* B1 LaTe: PBEsol net magnetisation per formula unit 0.00 μB
* zirconium chloride ZrCl<sub>3</sub> in C2/m: r2SCAN+rVV10 magnetic moment 0.00 μB/formula unit
* Ni-Cu-Be compound NiCuBe<sub>2</sub> in Fm-3m: r2SCAN net moment 0.00 μB/formula unit
* barium iridium oxide BaIr<sub>3</sub>O<sub>6</sub> in C2/m: r2SCAN total magnetic moment 1.0 μB/formula unit
* lutetium manganese silicide LuMnSi in Pnma: r2SCAN net moment 0.00 μB/formula unit
* potassium palladium fluoride K<sub>2</sub>PdF<sub>6</sub> in P-3m1: r2SCANh net magnetic moment 0.00 μB per formula unit
* Lu<sub>3</sub>SbF<sub>12</sub> in P3m1: r2SCAN total magnetic moment 0.00 μB per formula unit
* Ni-Cu compound Ni<sub>3</sub>Cu in I4/mmm: PBE total spin moment per formula unit 1.54 μB
* TlBO<sub>3</sub> in R-3c: r2SCAN+rVV10 magnetic moment 0.00 μB per formula unit
* vanadium lead oxide VPbO<sub>2</sub> in R-3m: MS-B86bl (remark: another spin order may be lower) total spin moment per formula unit 1.86 μB
* Nb2TiVO8 in Cmmm: optB86b-vdW+U (remark: another spin order may be lower) total spin moment 2.86 μB per formula unit
* CsGdCuS3 in Cmcm: r2SCAN+rVV10 net moment per formula unit 0.00 μB
* Rb<sub>2</sub>SeCl<sub>4</sub> in I4/mmm: r2SCAN magnetic moment 0.00 μB/formula unit
* L12 MnPt<sub>3</sub> in Pm-3m: PBE total magnetic moment per formula unit 4.36 μB
* spinel ZnAl<sub>2</sub>Se<sub>4</sub>: PBE magnetic moment 0.00 μB per formula unit
* silver iron sulfide AgFeS<sub>2</sub> in Pna2<sub>1</sub>: r2SCAN magnetic moment 0.00 μB/formula unit
* hexagonal SrGeSi3O9 in P-6c2, hexagonal: r2SCAN net magnetic moment 0.00 μB/formula unit
* HgB<sub>2</sub>S<sub>4</sub> in Ama2: r2SCAN+rVV10 net magnetic moment 0.00 μB per formula unit
* PbNi2V2O8 in R-3: PBE+U total spin moment 0.00 μB/formula unit
* Ca-Ni-Pd-Pt compound Ca<sub>3</sub>Ni<sub>2</sub>PdPt<sub>6</sub> in R-3m: r2SCAN total spin moment 0.00 μB per formula unit
* MnGaSbO<sub>5</sub> in Pbam: r2SCAN+U net magnetic moment 0.00 μB per formula unit
* KTbS2 in R-3m: HISS (remark: other calculations of this phase find no net moment) magnetic moment 6.0 μB/formula unit
* Zr-Ta-Al compound Zr<sub>4</sub>TaAl<sub>3</sub> in I4/mcm: r2SCAN net magnetisation per formula unit 0.00 μB
* Zr-Pt-Zn compound ZrPt<sub>2</sub>Zn in Fm-3m: PBE total spin moment per formula unit 0.00 μB